{"formula": "ditantalum silicide (Ta2Si)", "sg": "I4/mcm", "case": "Rh_Si, 1 in 8", "xc": "r2SCAN+SOC", "density of electronic states g(E) within roughly 0.4 eV on either side of the Fermi level [states/eV per atom]": 0.526}